- orthorhombic IrLi$_3$H$_6$ in #62: DFT-r2SCAN (remark: has imaginary modes) electronic permittivity 3.74, refractive index 1.93, birefringence 0.069, reflectance below the gap 0.101, electronic polarisability 9.72 Å³ per formula unit, highest polar longitudinal frequency 2234 cm-1